When hexagonal Ti₂AuAgAl₂ (P-6m2) is calculated with SCAN+rVV10, the cell volume per atom is 15.9 Å3/atom.
We ran DFT (r2SCAN) on hexagonal AuTi₄N₂S (P-6m2) and found that its elastic tensor component C11 is 301 GPa, its elastic tensor component C12 is 126 GPa, its elastic tensor component C13 is 130 GPa, its elastic tensor component C33 is 342 GPa and its elastic tensor component C44 is 93.0 GPa.
We ran DFT (r2SCAN) on orthorhombic ZrTi₂NiIr₂Al₃ (Amm2) and found that its density of states at the Fermi level with spin-orbit coupling is 0.19 per eV per atom and its atomization energy per atom with SOC is 5.62 eV atom⁻¹.
When rhombohedral CaMnO₃ (calcium manganese oxide) (R-3) is calculated with r2SCAN+U, the net magnetic moment μ is 0.00 μB per atom.
We ran DFT (r2SCAN) on rhombohedral Sr₄MgGa₂ (R-3m) and found that its Im ε_inter at ħω = 3 eV is 6.1 and its Im ε_inter at ħω = 5 eV is 3.1.
We ran r2SCAN + spin-orbit coupling on orthorhombic Ag₂ZnI₄ (silver zinc iodide) (Pmn2₁) and found that its energy separation of the spin-split valence bands is 0.00 meV, its valence-band spin-splitting constant is 0.15 eV Å and its conduction band spin-splitting energy is 0.00 meV.
We ran r2SCAN+U on cubic Ba₂GdNpO₆ (Fm-3m) and found that its distance to the convex hull is 3 meV atom⁻¹ and its volumetric mass density is 7.50 g/cm^3.
We ran DFT (r2SCAN) on tetragonal Y₂FeZn (P4/mmm) and found that its optical absorption per unit volume of a small spherical particle in water between 400 and 700 nm is 18 μm²/μm³ and its optical absorption per unit volume of a small spherical particle in water between 700 and 1350 nm is 9.3 μm²/μm³.
We ran hybrid DFT (HSE06) on Sb on Sn's site in chalcopyrite ZnSnP2 (I-42d) and found that its (+/0) level relative to the valence band maximum is 1.38 eV and its (+/0) level's depth below the conduction band minimum is 0.30 eV.
When beta-yttrium trialuminide (R-3m) is calculated with DFT (r2SCAN), the pressure coefficient of the highest-frequency mode is 2.5 cm-1/GPa, the −d ln ω_max/d ln V is 0.59, the minimum mode Grüneisen parameter γ_min (ω ≥ 50 cm-1) is 0.59 and the elastic bulk modulus is 75 GPa.
When YRu2In2C (P4/mmm) is calculated with DFT (r2SCAN), the volumetric mass density is 8.370 g/cm^3, the mean NN distance is 2.445 Å, the unit cell dimension a is 4.139 Å, the lattice constant c is 6.168 Å and the average In-site bond length (5 nearest neighbors) is 2.698 Å.
We ran r2SCANh on triclinic Sr₈ZrTi₆TeO₂₄ (P-1) and found that its computed energy gap including spin-orbit interaction is 1.38 eV, its volumetric mass density is 5.28 g/cm^3 and its decomposition energy ΔE_d (compound minus competing phases) is 66 meV atom⁻¹.
When Co2Pt3Zn (P4/mmm) is calculated with DFT (r2SCAN), the nearest-neighbour Co–Pt distance is 2.64 Å and the nearest-neighbour Pt–Zn distance is 2.68 Å.
When orthorhombic Zr₃NiO (Cmcm) (+2% biaxial strain parallel to (001), zero out-of-plane strain) is calculated with DFT (r2SCAN), the N(E) within ~0.2 eV of E_F is 0.703 states/eV per atom, the ΔE vs. the undeformed cell is 14.64 meV atom⁻¹ and the ⟨σ_∥⟩ (tension positive) is 6.974 GPa.
When orthorhombic FrLi₂H₃ (Cmcm) is calculated with DFT (r2SCAN), the computed E_g^dir is 3.76 eV, the computed energy gap including spin-orbit interaction is 3.73 eV and the computed minimum direct band gap with spin-orbit coupling is 3.73 eV.
We ran r2SCAN+rVV10 on rhombohedral Pd₃In₂Bi₂ (R-3m) and found that its Pd 4d PDOS at E_F (states/eV/Pd atom) is 0.23, its In 5s PDOS at E_F (states/eV/In atom) is 0.069, its In 5p PDOS at E_F (states/eV/In atom) is 0.27, its Bi 6s PDOS at E_F (states/eV/Bi atom) is 0.045 and its Bi 6p PDOS at E_F (states/eV/Bi atom) is 0.58.